First-principles data

| compound | space group | theory | remark | magnetic moment [μB per formula unit] |
|---|---|---|---|---|
| NaY(CN2)2 | C2/m | DFT-r2SCAN | - | 0.00 |
| Ca₄MnS₅ | I-4 | r2SCAN+rVV10 | the magnetic order is undecided | 5.0 |
| GeNCl | Pmn21 | rev-vdW-DF2 | - | 0.00 |
| fluorite americium dioxide | - | LDA+U | - | 5.00 |